DFT results

Within r2SCAN+rVV10, BaMgTe2 in Pnma is found to have a cell volume (Z = 4) of 556.0 Å³.
calcium ferrate(IV) in R-3c was studied in r2SCAN+U, where its cell volume V (hexagonal axes, Z = 6) equals 321.6 Å³.
Within DFT (PBEsol), TiTaO4 in Cmmm is found to have a unit cell volume of 133.3 Å³ and a number of atoms in the cell of 12.
Within SOGGA, ScPt2In in P4/mmm is found to have a unit cell volume of 68.55 Å³, a number of formula units Z of 1 and a volume per atom of 17.14 Å³.
Within r2SCAN+rVV10, La3P2 in R-3m is found to have a unit-cell volume (hexagonal axes, Z = 3) of 471.6 Å³ and a volume per atom of 31.44 Å³.
tetragonal lanthanum oxide chloride in P4/nmm was studied in r2SCANh, where its unit-cell volume (Z = 2) equals 117.5 Å³ and its volume per atom equals 19.58 Å³.
Cd3HgS2Te2 in Pm was studied in Stillinger-Weber (force field), where its unit cell volume (8 atoms) equals 232.5 Å³.
Within r2SCAN meta-GGA, IrPd4Zn5 in P4/mmm is found to have a cell volume (10 atoms) of 138.2 Å³.
Within MACE-MPA-0+D3(BJ) (machine-learned potential), BaTa2O6 in P-31m is found to have a unit cell volume (9 atoms) of 141.6 Å³.
CdZnO2 in Pna21 was studied in r2SCAN meta-GGA, where its conventional cell volume equals 221.4 Å³, its number of atoms in the cell equals 16 and its volume per atom equals 13.84 Å³.
Zr2SnS6 in C2/m was studied in r2SCAN+rVV10, where its unit-cell volume equals 407.5 Å³ and its number of formula units Z equals 2.
LiH2N in P-421m was studied in vdW-DF-C09, where its unit cell volume (8 atoms) equals 56.66 Å³.
Within r2SCAN meta-GGA, SrAgAs in P63/mmc is found to have a volume of the conventional unit cell (6 atoms) of 149.7 Å³.
Within DFT (PBEsol), In3NPAs in P3m1 is found to have a cell volume V of 136.6 Å³ and a number of atoms in the cell of 6.
Within r2SCAN+rVV10, CsHPo in Amm2 is found to have a volume of the unit cell (Z = 4) of 435.4 Å³ and a volume per atom of 36.28 Å³.
Within optB86b-vdW, BiRuIrTeSe2 in Pc is found to have a unit-cell volume (Z = 2) of 248.4 Å³.
Within DFT (PBEsol), IrPdGe in P4/nmm is found to have a volume of the conventional unit cell (Z = 2) of 92.43 Å³.
Within DFT (PBEsol), BaPt5 in P6/mmm is found to have a unit cell volume of 113.4 Å³, a number of atoms in the cell of 6 and a volume per atom of 18.90 Å³.
Ca3ZnIn in Cmcm was studied in r2SCAN meta-GGA, where its conventional cell volume equals 594.8 Å³, its number of formula units Z equals 4 and its volume per atom equals 29.74 Å³.
Within MACE-MPA-0 (machine-learned potential), AlB4Sb3As2 in R3m is found to have a unit-cell volume (hexagonal axes, Z = 3) of 544.6 Å³.
Sn2BiScSe2S3 in Cm was studied in DFT (PBEsol), where its unit cell volume equals 457.7 Å³, its number of atoms in the cell equals 18 and its volume per atom equals 25.43 Å³.
SnSi2O6 in C2 was studied in DFT (PBEsol), where its cell volume (Z = 2) equals 254.7 Å³.
Within DFT (PBEsol), Sr2PtNi3 in R-3m is found to have a conventional cell volume (hexagonal axes) of 305.4 Å³, a number of formula units Z of 3 and a volume per atom of 16.97 Å³.
Within r2SCAN+D3(BJ), Cs2SnBrClI4 in I4mm is found to have a cell volume V of 738.0 Å³ and a number of formula units Z of 2.